- HgCd3Br8 (R-3m): r²SCAN+rVV10 ΔE(VB1–VB2) 0.00 eV